First-principles data

ClLi [P6_3/mmc, no. 194] by PBEsol → unit-cell volume 64.71 Å³, number of formula units Z 2, volume per atom 16.18 Å³
CHfZr [P3m1, no. 156] by r²SCAN → unit-cell volume 50.85 Å³, number of atoms in the cell 3